crystal	symmetry	method	volume of the unit cell (Z = 4) [Å³]
Rb2CrTlF6	Fm-3m	DFT (PBEsol)	723.9